First-principles data

compound & symmetry & experiment & functional & remark & result \\
\hline
BaPbZr$_2$O$_6$ & R3 & - & DFT-r2SCAN & - & density 7.01 g/cm³; energy above competing phases 23 meV/atom; cohesive energy 6.48 eV/atom \\
Mg$_2$Sc$_2$Te$_5$ & P-1 & - & DFT-r2SCAN & - & density 4.95 g/cm³; energy above competing phases 44 meV/atom; cohesive energy 3.77 eV/atom \\
Ba$_2$Pd$_4$SnSb$_3$ & P-4m2 & - & DFT-r2SCAN & - & density 8.04 g/cm³ \\
In$_3$GaN$_4$ & I-42m & - & DFT-r2SCAN & - & density 6.76 g/cm³; energy above competing phases 33 meV/atom; cohesive energy 3.85 eV/atom \\
Ca8Au2Bi & C2/m & - & DFT-r2SCAN & elastically unstable & density 4.27 g/cm³ \\
EuIn15Te7Se16I & P1 & - & r2SCANh & - & density 4.79 g/cm³; energy above competing phases 33 meV/atom \\
V$_{48}$Ga$_{15}$BC$_{16}$ & Fmm2 & - & DFT-r2SCAN & - & density 6.47 g/cm³; energy above competing phases 28 meV/atom; cohesive energy 5.42 eV/atom; states at Fermi level 0.56 per eV per atom \\
non-crystalline 44.9Al$_2$O$_3$–55.1ZrO$_2$ (mol%) & - & - & r2SCAN+rVV10 & a learned potential made the glass & density 4.239 g/cm³; Young's modulus 146.182 GPa; mean coordination of the cations 5.351; mean bond length 1.956 Å; formation energy -3.400 eV/atom \\
amorphous Si50Al32Li18 oxide & - & - & r2SCAN+rVV10 & a learned potential made the glass & density 2.426 g/cm³; Young's modulus 75.280 GPa; mean coordination of the cations 4.021; mean bond length 1.740 Å; formation energy -2.983 eV/atom \\
Y2Mo3O12 & Pba2 & Y2Mo3O12 (tetragonal, P-421m): density = 4.79 g/cm³ & r2SCAN+U & - & density 3.86 g/cm³; energy above competing phases 8 meV/atom \\
MgLaNi$_2$Bi$_2$ & P-3m1 & - & DFT-r2SCAN & - & density 8.970 g/cm³; mean distance to the nearest neighbour 2.784 Å; lattice constant a 4.475 Å; lattice constant c 7.458 Å; mean distance from the Bi site to its 10 nearest neighbours 2.988 Å \\
Sr2Au4SnGe3 & P-4m2 & - & DFT-r2SCAN & - & density 9.64 g/cm³ \\
Sr$_2$Pt$_3$CuZn$_4$ & P-4m2 & - & DFT-r2SCAN & - & density 9.35 g/cm³ \\
CoNi$_2$Cu$_2$ & R-3m & - & DFT-r2SCAN & - & density 9.25 g/cm³; energy above competing phases 33 meV/atom; cohesive energy 4.34 eV/atom; states at Fermi level 0.76 per eV per atom \\
non-crystalline 55HfO$_2$-45TiO$_2$ (mol%) & - & - & r2SCAN+rVV10 & a learned potential made the glass & density 7.104 g/cm³; Young's modulus 129.618 GPa; mean coordination of the cations 6.010; mean bond length 2.032 Å; formation energy -3.538 eV/atom \\
Pb$_2$HfZrO$_6$ & R3 & - & DFT-r2SCAN & - & density 9.01 g/cm³; energy above competing phases 24 meV/atom; cohesive energy 6.21 eV/atom \\
non-crystalline Ge$_{34}$Sb$_{23}$Te$_{22}$Se$_{21}$ & - & - & r2SCAN+rVV10 & a learned potential made the glass & density 5.434 g/cm³; Young's modulus 29.578 GPa; mean coordination 2.993; mean bond length 2.657 Å; formation energy -0.004 eV/atom \\
Mg$_2$ZnF$_6$ & P4$_2$/mnm & - & DFT-r2SCAN & - & density 3.80 g/cm³; energy above competing phases 1 meV/atom; cohesive energy 4.55 eV/atom \\
Sr$_2$SiS$_4$ & P2$_1$/m & density = 3.23 g/cm³ (monoclinic, X-ray density) & DFT-r2SCAN & - & density 3.19 g/cm³; energy above competing phases -61 meV/atom; cohesive energy 4.69 eV/atom \\
Pt$_3$Rh$_2$Al & Cmmm & - & DFT-PBEsol & - & density 15.89 g/cm³; mean distance to the nearest neighbour 2.662 Å; lattice constant a 3.841 Å; lattice constant b 11.60 Å; lattice constant c 7.675 Å; mean distance from the Rh site to its 12 nearest neighbours 2.728 Å \\
HfFeGe & P-62m & - & DFT-r2SCAN & - & density 10.91 g/cm³; energy above competing phases 21 meV/atom; cohesive energy 5.51 eV/atom \\
KHf2BTe2 & P-3m1 & - & DFT-r2SCAN & - & density 7.76 g/cm³; energy above competing phases 145 meV/atom; cohesive energy 4.93 eV/atom; states at Fermi level 0.20 per eV per atom \\
MoCu$_3$Zn$_2$ & P4/mmm & - & DFT-r2SCAN & - & density 9.034 g/cm³; mean distance to the nearest neighbour 2.578 Å; lattice constant a 2.643 Å; lattice constant c 10.98 Å; mean distance from the Cu site to its 12 nearest neighbours 2.626 Å \\
NaMgIrH$_6$ & R-3m & - & DFT-r2SCAN & - & density 5.04 g/cm³; energy above competing phases 5 meV/atom; cohesive energy 3.13 eV/atom \\